Calculated properties

[r²SCAN] Ga₆FeLa₂ (space group No. 225): net spin moment = 0.28 μB/atom
[r²SCAN] Zn₉Co₂La (space group No. 141): net spin moment = 0.00 μB/atom
[HSE06] gamma-manganese monosulfide, at 2 gigapascals (remark: not the ground state): net spin moment = 2.50 μB/atom
[r²SCAN+U+rVV10] VSn₂Br₆ (space group No. 14): net spin moment = 0.33 μB/atom